{"formula": "PbNiF6", "sg": "R-3", "xc": "hybrid DFT (HSE06)", "calculated min. direct gap [eV]": 2.93}
{"formula": "sodium lithium cadmium fluoride (Na₂LiCdF₆)", "sg": "P2₁/c", "xc": "DFT (r2SCAN)", "calculated min. direct gap [eV]": 0.14}